We ran r2SCAN+rVV10 on O₆SiSnZr in Imma, #74 and found that its magnetic moment is 0.00 μB per formula unit.

When SSb₂ in P-3m1, #164 is calculated with vdW-DF-cx, the magnetic moment is 0.00 μB per formula unit.

When Li₂N₄Zr₃ in R-3m, #166 is calculated with DFT-r2SCAN, the magnetic moment is 0.00 μB per formula unit.

We ran HSEsol on AlCa₂IrO₆ in C2/m, #12 (remark: another spin order may be lower) and found that its magnetic moment is 2.0 μB per formula unit.

We ran r2SCAN+U on MoO₁₂W₅ in P2₁2₁2₁, #19 and found that its magnetic moment is 0.00 μB per formula unit.

We ran DFT-r2SCAN on In₂O₇Si₂ in P2₁/c, #14 and found that its magnetic moment is 0.00 μB per formula unit.

When Na₃O₄V in Pmn2₁, #31 is calculated with PBE+U, the magnetic moment is 0.00 μB per formula unit.

When Ni₅RhSe₈ in F-43m, #216 is calculated with DFT-r2SCAN, the magnetic moment is 0.51 μB per formula unit.

When Ca₂H₆Mn in Fm-3m, #225 is calculated with DFT-r2SCAN, the magnetic moment is 0.00 μB per formula unit.

We ran HSE06+D3 on Cd₂Ge₄MgN₈Zn in P-4, #81 and found that its magnetic moment is 0.00 μB per formula unit.

When Dy₆FeTe₂ in P-62m, #189 is calculated with r2SCAN+rVV10 (remark: 4f moments left out), the magnetic moment is 0.88 μB per formula unit.

We ran r2SCAN+rVV10 on CsLiTe₂Zn in I-4m2, #119 and found that its magnetic moment is 0.00 μB per formula unit.

When In4SnSb2Se in I-42m is calculated with r2SCAN+rVV10, the magnetic moment is 0.00 μB per formula unit.

We ran DFT-r2SCAN on As₄Ba₂La₅S₃ in I4/mmm, #139 and found that its magnetic moment is 0.00 μB per formula unit.

We ran DFT-r2SCAN on Ag₃Ir in Cmmm, #65 (remark: the magnetic order is undecided) and found that its magnetic moment is 0.43 μB per formula unit.

We ran HISS on Ag₆Au₂Mn in P-1, #2 (remark: another spin order may be lower) and found that its magnetic moment is 4.68 μB per formula unit.